DFT results

Formula & Symmetry & Case & Method & Remark & Result \\
\hline
Ta3Sn on AlGaN2(10-10) & - & - & DFT-r2SCAN & - & γ$_{int}$ 1.32 J/m2 \\
CdZn$_{4}$S$_{2}$Se$_{3}$ & R3m & - & HISS & - & calculated band gap 2.7 eV \\
ReN$_{2}$ & P2$_{1}$/c & - & DFT-r2SCAN & - & K/μ 1.51; longitudinal elastic wave velocity (v$_{l}$) 7.62 km s⁻¹; transverse wave speed c$_{T}$ 4.52 km s⁻¹; v$_{m}$ 5.00 km s⁻¹; characteristic Debye temperature Θ 717 K; minimal lattice thermal conductivity (k$_{min}$) 2.1 W m⁻¹ K⁻¹ \\
CaGa2P2 & P63/mmc & holes & HSE06 with spin–orbit coupling & - & maximum S²σ/τ at 300 K 2.5 ×10¹⁰ W/(m K² s); maximum S²σ/τ at 600 K 6.7 ×10¹⁰ W/(m K² s); maximum S²σ/τ at 900 K 11 ×10¹⁰ W/(m K² s) \\
Gd$_{2}$OsIrP$_{2}$O$_{2}$ & P$\bar{4}$m2 & - & DFT-r2SCAN & - & hyperbolic bandwidth 0.56 eV; absorptive part ε$_{2}$ of the interband dielectric function averaged from 800 to 2500 nm 0.96 \\
HgSb$_{4}$S$_{8}$ & C2/c & 121Sb Mössbauer spectroscopy & r²SCAN+rVV10 & - & average isomer shift relative to InSb -6.44 mm/s \\
Mn$_{5}$Fe$_{2}$ & C2/c & - & DFT-r2SCAN & - & elastic stiffness C11 129 GPa; elastic stiffness C12 45.6 GPa; elastic stiffness C13 103 GPa; elastic stiffness C22 201 GPa; elastic stiffness C23 31.9 GPa; elastic stiffness C33 135 GPa \\
Ag$_{2}$SeBr$_{5}$ & Cmcm & - & r²SCAN+rVV10 & - & ΔH$_{f}$ -0.2 eV per atom \\
K$_{2}$BC$_{3}$N$_{3}$ & Fdd2 & - & r²SCAN shifted to the HSE06 gap & - & real part of the refractive index for E ∥ a at 589 nm 1.89; refractive index n$_{b}$ at 589 nm 1.71; refractive index for 589 nm light polarised parallel to the c-axis 2.05 \\
Mn$_{4}$Al$_{3}$B$_{2}$ & Cmmm & - & DFT-r2SCAN & - & G 96 GPa; Young's modulus of elasticity 221 GPa \\
BaPdCl$_{6}$ & C2/c & - & r²SCAN+rVV10 & - & electron density-of-states effective mass 1.7 m_0; effective density of states at the conduction band edge at 300 K 5.8e+19 cm⁻³; energy offset of the second conduction band from the first 0.12 eV; effective mass of a hole (m*$_{h}$) 4.0 m_0; hole density-of-states effective mass 10 m_0; N$_{v}$ at 300 K 8.2e+20 cm⁻³ \\
Ba$_{2}$CaSi$_{2}$O$_{6}$ & R$\bar{3}$m & (0001) surface, terminated by Si over Ba & DFT-r2SCAN & - & outward displacement of the outermost Si atoms relative to the slab centre -0.02 Å \\
Li$_{3}$Mg$_{2}$Ni$_{2}$RuO$_{8}$ & Cmm2 & (101) surface & r²SCAN+U & may be polar & surface energy 1.2 J/m2 \\
NiInCu$_{2}$ & I$\bar{4}$m2 & cell parameters taken from NiAgCu$_{2}$ & MACE-MPA-0 (machine-learned potential) & - & min. optical phonon freq. at Γ (imag. as negative) 113.2 1/cm \\
C10H20MgO12 & P-1 & at 0.5 GPa & DFT (LDA) & - & calculated band gap 3.0 eV \\
CuTe & P4/nmm & - & r²SCAN+rVV10 & - & electronic DOS in a window of about ±0.2 eV centered on the Fermi energy 0.504 states/eV per atom; average Fermi velocity 5.893 10⁵ m/s \\
KAgInF6 & C2 & - & DFT-r2SCAN & - & effective electron mass in the b direction 18 m_0; m$_{e}$* at 8° from [101] 19 m_0 \\
Cd$_{5}$SeS$_{4}$ & R3m & p-type carriers & HSE06 with spin–orbit coupling & - & Seebeck coefficient at 600 K and a carrier concentration of 1e+18 cm⁻³ 512 μV K⁻¹; Seebeck coefficient at 600 K and a carrier concentration of 1e+19 cm⁻³ 316 μV K⁻¹; Seebeck coefficient at 600 K and a carrier concentration of 1e+20 cm⁻³ 141 μV K⁻¹; Seebeck coefficient at 600 K and a carrier concentration of 1e+21 cm⁻³ 53 μV K⁻¹ \\
BaHfSnTe5 & P21/m & - & DFT-r2SCAN & - & mean atomic volume 38 Å3/atom \\
anti-CdI2-type CTa$_{2}$ & - & 2.5 GPa & rev-vdW-DF2 & - & electronic DOS in a window of about ±0.2 eV centered on the Fermi energy 0.236 states/eV per atom; average Fermi velocity 4.627 10⁵ m/s \\
BaFeCr$_{2}$O$_{8}$ & C2/m & - & r²SCAN+U & - & band gap pressure coefficient -22.6 meV/GPa; calculated volume deformation potential of the band gap a$_{V}$ 0.83 eV; calculated V(∂E$_{g}$^dir/∂V) 2.14 eV; log-log slope of magnetic moment versus volume -0.13; bulk modulus 36.6 GPa \\
KSn$_{4}$(PO$_{4}$)$_{3}$ & R3c & - & r²SCAN with spin–orbit coupling & - & electronic band gap at the r2SCAN+SOC level 4.09 eV \\
Mg0.5625Cd0.4375S–MgSe0.75S0.25 heterointerface, strained to MgSe0.75S0.25 (001) & - & - & HSE06 with spin–orbit coupling & - & conduction-band offset (second layer minus the first layer) 0.577 eV; valence-band offset (first layer minus the second layer) -0.097 eV; calculated band gap E$_{g}$ of the first layer 3.160 eV; calculated band gap E$_{g}$ of the second layer 3.640 eV \\
ScNbFeAl$_{3}$ & R$\bar{3}$m & - & DFT-r2SCAN & - & mean atomic volume 16 Å3/atom \\